DFT results

Calculations on Ti2MoSn intermetallic (P4/mmm, tetragonal) with r²SCAN yield a NN Ti–Mo separation of 2.75 angstrom and a NN Ti–Sn separation of 2.90 angstrom.
With r²SCAN, we obtain for Ba4Bi3O10 (barium bismuth oxide) (I4/mmm, tetragonal) a NN Bi–O separation of 2.18 angstrom and a NN Ba–O separation of 2.54 angstrom.
Calculations on vacancy-ordered double perovskite rubidium hexabromostannate(IV) (Fm-3m, cubic) with r²SCAN+rVV10 yield a NN Sn–Br separation of 2.61 angstrom and a NN Rb–Br separation of 3.74 angstrom.
With r²SCAN+rVV10, we obtain for Y7P3 (P63mc) a NN Y–P separation of 2.84 angstrom.
Calculations on TaW2Mo3 (P4/mmm) with r²SCAN yield a NN W–Mo separation of 2.73 angstrom and a NN Ta–Mo separation of 2.78 angstrom.
With r²SCAN, we obtain for Y2PtGe2 (yttrium platinum germanide) (C2/m, monoclinic) a NN Pt–Ge separation of 2.52 angstrom, a NN Y–Pt separation of 2.99 angstrom and a NN Y–Ge separation of 3.01 angstrom.
With r²SCAN, we obtain for bixbyite In2O3 (Ia-3) a NN In–O separation of 2.14 angstrom.
With r²SCAN, we obtain for HfCoRuSn intermetallic (F-43m, cubic) a NN Co–Sn separation of 2.75 angstrom, a NN Hf–Co separation of 2.75 angstrom and a NN Hf–Ru separation of 2.75 angstrom.
With r²SCAN, we obtain for TaFeB2 (Pnma) a B–B nearest-neighbor distance of 1.79 angstrom, a NN Fe–B separation of 2.07 angstrom and a NN Ta–B separation of 2.41 angstrom.
Calculations on Ba2ZnAsP (Pmmn) with r²SCAN+rVV10 yield a NN Zn–As separation of 2.43 angstrom, a NN Zn–P separation of 2.45 angstrom and a NN Ba–As separation of 3.28 angstrom.
Calculations on FeV3S6 (iron vanadium sulfide) (R-3, rhombohedral) with r²SCAN yield a NN V–S separation of 2.36 angstrom and a NN Fe–S separation of 2.43 angstrom.
Calculations on Gd3B2N4 (Immm) with r²SCAN yield a NN B–N separation of 1.47 angstrom and a NN Gd–N separation of 2.39 angstrom.
With r²SCAN, we obtain for Ti7Pd (I4/mmm) a Ti–Ti nearest-neighbor distance of 2.78 angstrom and a NN Ti–Pd separation of 2.79 angstrom.
With r²SCAN, we obtain for elemental magnesium (P63/mmc, hexagonal) a Mg–Mg nearest-neighbor distance of 3.17 angstrom.
With r²SCAN, we obtain for Sm4HoN5 (samarium holmium nitride) (I4, tetragonal) a NN Ho–N separation of 2.43 angstrom and a NN Sm–N separation of 2.48 angstrom.
With r²SCAN+rVV10, we obtain for Ba4P2S (Fd-3m, cubic) a NN Ba–S separation of 3.12 angstrom and a NN Ba–P separation of 3.19 angstrom.